optPBE-vdW run on CO2 (carbon dioxide) (P42/mnm) finished: unit-cell volume = 87.69 Å³, number of formula units Z = 2, volume per atom = 14.61 Å³
r²SCAN run on TaSiAs (P4/nmm) finished: unit-cell volume (Z = 2) = 96.42 Å³